Calculated properties

Compound  Symmetry  Case  Method  Remark  Result
Y0.75Ca0.25VO3  Pnma, No. 62  disordered solid solution  r²SCAN+U  One of its two starts of the spins gave no result, and may have been far lower, so its energies are only upper limits  mixing energy per atom (ΔE_mix) -5.1 meV per atom; interaction parameter Ω -0.135 eV per shared site; net spin moment ms 0.35 μ_B/atom; theoretical density 5.23 g/cm3; (V − V_Vegard)/V_Vegard -0.2 %
MgGe0.5Si0.5P2  I-42d, No. 122  disordered solid solution  DFT (r2SCAN)  -  mixing energy per atom (ΔE_mix) 0.8 meV per atom; interaction parameter Ω 0.013 eV per shared site; theoretical density 2.64 g/cm3; (V − V_Vegard)/V_Vegard 0.0 %
Bi8Te4.5Se4.5  R-3m, No. 166  disordered solid solution  r²SCAN+rVV10  -  mixing energy per atom (ΔE_mix) 12.2 meV per atom; interaction parameter Ω 0.092 eV per shared site; theoretical density 7.82 g/cm3; (V − V_Vegard)/V_Vegard 0.6 %
Mn0.267Ga0.733Sb  F-43m, No. 216  disordered solid solution  r²SCAN+rVV10  -  mixing energy per atom (ΔE_mix) 14.6 meV per atom; interaction parameter Ω 0.150 eV per shared site; net spin moment ms 0.53 μ_B/atom; theoretical density 5.43 g/cm3; (V − V_Vegard)/V_Vegard 0.0 %
Mo0.5Rh0.5O2  P42/mnm  random alloy  r²SCAN+U  -  mixing energy per atom (ΔE_mix) -25.0 meV per atom; interaction parameter Ω -0.300 eV per shared site; net spin moment ms 0.26 μ_B/atom; theoretical density 6.66 g/cm3; (V − V_Vegard)/V_Vegard -0.5 %
Hf0.75Zr0.25VSi  P4/nmm, No. 129  disordered solid solution  DFT (r2SCAN)  -  mixing energy per atom (ΔE_mix) 0.8 meV per atom; interaction parameter Ω 0.012 eV per shared site; net spin moment ms 0.00 μ_B/atom; theoretical density 8.18 g/cm3; (V − V_Vegard)/V_Vegard 0.0 %
Gd0.5La1.5O3  Ia-3, No. 206  disordered solid solution  DFT (r2SCAN)  -  mixing energy per atom (ΔE_mix) 9.5 meV per atom; interaction parameter Ω 0.126 eV per shared site; net spin moment ms 0.00 μ_B/atom; theoretical density 6.28 g/cm3; (V − V_Vegard)/V_Vegard 0.0 %
ZnTe0.378S0.622  F-43m  random alloy  r²SCAN+rVV10  -  mixing energy per atom (ΔE_mix) 50.9 meV per atom; interaction parameter Ω 0.433 eV per shared site; theoretical density 4.96 g/cm3; (V − V_Vegard)/V_Vegard -0.2 %
Ag3As0.5P0.5O4  P-43n, No. 218  disordered solid solution  DFT (r2SCAN)  The cell didn't keep the structure that is given, since the atoms of one kind of site moved 0.28 Å together, so its values are those of a distorted form  mixing energy per atom (ΔE_mix) -1.2 meV per atom; interaction parameter Ω -0.038 eV per shared site; theoretical density 6.50 g/cm3; (V − V_Vegard)/V_Vegard 0.1 %
Mo0.267Ga0.733As  F-43m, No. 216  disordered solid solution  DFT (r2SCAN)  -  mixing energy per atom (ΔE_mix) 74.9 meV per atom; interaction parameter Ω 0.766 eV per shared site; net spin moment ms 0.33 μ_B/atom; theoretical density 5.45 g/cm3; (V − V_Vegard)/V_Vegard 0.8 %
MoSe0.733Te1.267  P63/mmc  random alloy  r²SCAN+rVV10  -  mixing energy per atom (ΔE_mix) 14.1 meV per atom; interaction parameter Ω 0.091 eV per shared site; theoretical density 7.26 g/cm3; (V − V_Vegard)/V_Vegard 1.2 %
Rh0.5Sb1.5Te3  R-3m, No. 166  disordered solid solution  r²SCAN+rVV10  -  mixing energy per atom (ΔE_mix) 4.5 meV per atom; interaction parameter Ω 0.060 eV per shared site; net spin moment ms 0.00 μ_B/atom; theoretical density 6.72 g/cm3; (V − V_Vegard)/V_Vegard 1.4 %
Al0.125Sc1.875Te3  Fddd, No. 70  disordered solid solution  r²SCAN+rVV10  -  mixing energy per atom (ΔE_mix) 7.4 meV per atom; interaction parameter Ω 0.317 eV per shared site; theoretical density 5.28 g/cm3; (V − V_Vegard)/V_Vegard 0.2 %
Ti3TeSe3  C2/m, No. 12  disordered solid solution  r²SCAN+rVV10  -  mixing energy per atom (ΔE_mix) 18.5 meV per atom; interaction parameter Ω 0.173 eV per shared site; net spin moment ms 0.12 μ_B/atom; theoretical density 5.73 g/cm3; (V − V_Vegard)/V_Vegard 0.4 %
Ce0.5Ca0.5Rh2  Fd-3m, No. 227  disordered solid solution  DFT (r2SCAN)  -  mixing energy per atom (ΔE_mix) -19.2 meV per atom; interaction parameter Ω -0.231 eV per shared site; net spin moment ms 0.00 μ_B/atom; theoretical density 9.26 g/cm3; (V − V_Vegard)/V_Vegard -0.6 %
Pb0.619Ba0.381TiO3  P4mm, No. 99  disordered solid solution  DFT (r2SCAN)  -  mixing energy per atom (ΔE_mix) 3.9 meV per atom; interaction parameter Ω 0.082 eV per shared site; theoretical density 7.05 g/cm3; (V − V_Vegard)/V_Vegard -1.0 %